Computed values

Ba3LaBi3 [R3c] by HSE06 → formation energy -1.2 eV per atom
Fe10O11 [P-1] by r2SCAN+U → formation energy -1.5 eV per atom
Sc2ZrAlO [P4/mmm] by r2SCAN → formation energy -1.5 eV per atom
CdZn5Se3S3 [R3], m/n superlattice, m = 2, n = 2 by r2SCAN → formation energy -0.9 eV per atom